First-principles data

formula; symmetry; case; theory; remark; result; experiment
SrYS2; R-3m; -; DFT-r2SCAN; -; "energy above hull 29 meV/atom; cohesive energy 5.29 eV/atom; states at Fermi level 0.35 per eV per atom; unenhanced Sommerfeld coefficient 3.32 mJ/(mol K²); density 4.20 g/cm³"; -
TiF (titanium(I) fluoride); R-3m, no. 166; external pressure of 1.5 GPa; PBEsol+DMFT; -; electronic heat capacity coefficient γ 1.654 mJ/(mol K²); -
NiZrGeAs; P4/nmm, no. 129; +1.5% [110]/[001] shear strain; PBEsol+DMFT; -; electronic heat capacity coefficient γ 7.656 mJ/(mol K²); -
melt-quenched amorphous Si–Y–Al–O–N (15.4 at.% Si, 12.3 at.% Y, 10.8 at.% Al, 53.5 at.% O and 8 at.% N); -; -; r²SCAN+rVV10; a learned potential made the glass; "vibrational entropy at 300 K 1.91 k_B per atom; zero-point energy 88.1 meV/atom"; -
Mg3Ni2Rh intermetallic; P-3m1, no. 164; -; DFT-r2SCAN; -; "energy above hull 48 meV/atom; cohesive energy 3.56 eV/atom; states at Fermi level 0.19 per eV per atom; unenhanced Sommerfeld coefficient 2.70 mJ/(mol K²); density 5.80 g/cm³"; -
MoAl12 intermetallic; Im-3, no. 204; -; DFT-r2SCAN; -; "isochoric heat capacity (50 K) 34 J/(mol K); isochoric heat capacity (100 K) 140 J/(mol K); isochoric heat capacity (200 K) 254 J/(mol K); isochoric heat capacity (298 K) 289 J/(mol K); isochoric heat capacity (600 K) 315 J/(mol K); isochoric heat capacity (1000 K) 321 J/(mol K)"; -
La2Mg15Zn2 intermetallic; R-3m, no. 166; -; DFT-r2SCAN; -; "energy above hull 55 meV/atom; cohesive energy 1.99 eV/atom; states at Fermi level 0.41 per eV per atom; unenhanced Sommerfeld coefficient 18.2 mJ/(mol K²); density 2.85 g/cm³"; -
GdGaGe2O7; P21/c, no. 14; -; DFT-r2SCAN; -; "vibrational entropy (50 K) 13 J/(mol K); vibrational entropy (100 K) 53 J/(mol K); vibrational entropy (200 K) 138 J/(mol K); vibrational entropy (298 K) 210 J/(mol K); vibrational entropy (600 K) 370 J/(mol K); vibrational entropy (1000 K) 502 J/(mol K)"; -
FeVO4 (iron(III) vanadate); Cmcm, no. 63; -; r²SCAN+U; -; "vibrational entropy (50 K) 4.2 J/(mol K); vibrational entropy (100 K) 21.0 J/(mol K); vibrational entropy (200 K) 65.4 J/(mol K); vibrational entropy (298 K) 104.4 J/(mol K); vibrational entropy (600 K) 191.4 J/(mol K); vibrational entropy (1000 K) 263.4 J/(mol K)"; -
Zr4Ta4N11; C2/m; -; r²SCAN, harmonic, at constant volume; -; harmonic heat capacity at 298 K by r2SCAN 350 J/(mol K); -
TaB2 (tantalum diboride); R-3m, no. 166; -; DFT-PBEsol; -; entropy at 298.15 K 48.99 J/(mol K); TaB2 (P6/mmm): standard entropy = 44.4 J/(mol K) (298 K)
copper platinum fluoride CuPt2F12; P-1, no. 2; -; r²SCAN+rVV10; -; "isochoric heat capacity (50 K) 61 J/(mol K); isochoric heat capacity (100 K) 147 J/(mol K); isochoric heat capacity (200 K) 252 J/(mol K); isochoric heat capacity (298 K) 303 J/(mol K); isochoric heat capacity (600 K) 352 J/(mol K); isochoric heat capacity (1000 K) 366 J/(mol K)"; -
PrMn2Si2; I4/mmm; -; DFT-r2SCAN; -; "isochoric heat capacity (50 K) 25.5 J/(mol K); isochoric heat capacity (100 K) 66.0 J/(mol K); isochoric heat capacity (200 K) 102.0 J/(mol K); isochoric heat capacity (298 K) 113.5 J/(mol K); isochoric heat capacity (600 K) 121.5 J/(mol K); isochoric heat capacity (1000 K) 123.5 J/(mol K)"; -
melt-quenched amorphous Nb18.9La5.3Ti3.7Si3.1O68.9; -; -; r²SCAN+rVV10; a learned potential made the glass; "vibrational entropy at 300 K 2.36 k_B per atom; zero-point energy 72.7 meV/atom"; -
CoRuAu2 intermetallic; I-4m2, no. 119; constrained to the RuRhAu2 lattice; PBEsol+DMFT; -; electronic heat capacity coefficient γ 106.84 mJ/(mol K²); -
titanium cobalt phosphide TiCo2P2; P-3m1, no. 164; -; PBEsol+DMFT; -; electronic heat capacity coefficient γ 12.835 mJ/(mol K²); -